Simulation summary

r2SCAN with HSE06 band edges predicts that an O dopant on an As site (OAs) in FeSi$_{4}$As$_{4}$ (space group P1) (under growth conditions most conducive to the defect, on the 1a site at (0.76, 0.66, 0.57)) has a formation energy with Fermi level at valence band top (charge +1) of 1.54 eV, a formation energy with Fermi level at valence band top (charge 0) of 2.84 eV, a formation energy with Fermi level at valence band top (charge -1) of 4.19 eV, a formation energy with Fermi level at valence band top (charge -2) of 6.11 eV and a formation energy with Fermi level at valence band top (charge -3) of 7.97 eV.
DFT-r2SCAN predicts that a (0001) slab of potassium zinc antimonide KZnSb (space group P$\bar{6}$m2) has a surface ionization energy of 1.4 eV.
r2SCAN with HSE06 band edges predicts that a F vacancy defect (VF) in ordered Ba$_{0.5}$Sr$_{0.5}$AgTeF (space group P4mm) has a transition level above valence band (+1/0) of 1.48 eV and a transition level below conduction band (+1/0) of 0.81 eV.
DFT-r2SCAN gives a (10$\bar{1}$2) slab of barium titanium iridium oxide Ba$_{4}$TiIr$_{2}$O$_{12}$ (space group P6$_{3}$mc) (remark: may be polar) a surface energy of 0.8 J/m2.
r2SCAN+rVV10 predicts that Sn3Bi2 (space group Immm) has a density of 8.72 g/cm³.
r2SCAN with HSE06 band edges gives a Ho dopant on a Zr site (HoZr) in orthorhombic-I zirconium dioxide (Δμ at the growth limit of lowest defect ΔH$_{f}$) (remark: further charges may be stable) a formation energy with Fermi level at valence band top (charge -1) of 2.74 eV.
DFT-HSE06 predicts that MgCdHg2Se4 (space group R3m) (R3m order with 20% unlike pairs) has a calculated band gap of 0.7 eV.
DFT-r2SCAN predicts that LaAgZn6Al4Ta4O24 (space group P23) has a net magnetic moment of 0.0 μB/atom.
r2SCAN+rVV10 shifted to the HSE06 gap gives CsCuRhBr6 (space group C2) a calculated onset above band gap of 0.08 eV, an onset of direct absorption at 10 per μm of 2.37 eV, a direct absorption at 589 nm of 0.027 per μm and an efficiency of an ideal solar cell 0.5 μm thick by direct absorption of 21.1 %.
DFT-HSE06 predicts that Cu$_{9}$Cd$_{3}$SnSb$_{3}$S$_{13}$ (space group R3c) has a calculated band gap of 2.1 eV.
DFT-r2SCAN gives the magnesium manganese nitride Mg$_{3}$MnN$_{3}$ (space group P6$_{3}$/mmc) a nearest neighbours (Mn–N) of 1.76 Å and a nearest neighbours (Mg–N) of 2.12 Å.
r2SCAN+U gives trigonal Mn$_{3}$B$_{7}$O$_{13}$F boracite a mean Bader charge (Mn) of 1.59 e, a mean Bader charge (B) of 2.44 e, a mean Bader charge (O) of -1.61 e and a mean Bader charge (F) of -0.85 e.
DFT-HSE06 gives a W dopant on a Ta site (WTa) in strontium tantalum fluoride SrTaF$_{7}$ (space group P2$_{1}$/m) a transition level above valence band (+1/0) of 4.44 eV, a transition level below conduction band (+1/0) of 3.41 eV, a transition level above valence band (0/-1) of 6.06 eV and a transition level below conduction band (0/-1) of 1.78 eV.
DFT-r2SCAN predicts that the promethium scandium sulfide PmScS$_{3}$ (space group Pnma) has an electron density of states mass of 4.9 m_e, an effective density of conduction states at 300 K of 2.7e+20 per cm³, a distance to the next conduction band of 0.00 eV, a hole mass of 0.66 m_e, a hole density of states mass of 0.84 m_e and an effective density of valence states at 300 K of 1.9e+19 per cm³.
r2SCAN+rVV10 predicts that K2LiGaBi2 (space group Ibam) has a mean Bader basin volume (K) of 24.1 Å³, a mean Bader basin volume (Li) of 4.3 Å³, a mean Bader basin volume (Ga) of 21.4 Å³ and a mean Bader basin volume (Bi) of 56.8 Å³.
DFT-r2SCAN predicts that La2Ni16In (space group R3m) has a nearest neighbours (Ni–Ni) of 2.38 Å, a nearest neighbours (Ni–In) of 2.45 Å and a nearest neighbours (La–Ni) of 2.82 Å.
DFT-r2SCAN gives Co$_{3}$Ir$_{3}$Al$_{2}$ intermetallic (space group P4/mmm) a formation energy of -0.5 eV/atom.
DFT-r2SCAN gives Cu2Cr3TiS8 (space group R-3m) (at 300 K) a frequency below which heat is carried in 100 nm grains (50%) of 67 cm-1 and a frequency below which heat is carried in 100 nm grains (90%) of 158 cm-1.
DFT-HSE06 gives TiPdPtAu intermetallic (space group I$\bar{4}$m2) a calculated band gap of 0.0 eV.
DFT-r2SCAN gives FePd2Pt2 (space group I4/mmm) a mean energy of a set of vacancies of 1.36 eV.
r2SCAN+rVV10 predicts that a-In$_{0.71}$Ga$_{0.29}$O$_{1.5}$ (remark: a learned potential made the glass; this method failed its lab check; its conductivities tend to be low) has a Allen-Feldman thermal conductivity (600 K) of 0.879 W/(m K).
DFT-HSE06 predicts that NiIn$_{5}$ intermetallic (space group Pmma) has a calculated band gap of 0.0 eV.
EV93 predicts that the ordered Hg$_{0.25}$Zn$_{0.75}$S$_{0.75}$Te$_{0.25}$(11$\bar{2}$0) surface (space group P3m1) (thickness t = 4.0 Å) has a surface electron affinity of 3.0 eV.
RPA+ on r2SCAN's orbitals predicts that Sn interstitial migration in ZnTe (zinc telluride) (q=+2) (remark: this method missed its lab check) has a migration barrier (in all three dimensions) of 0.90 eV.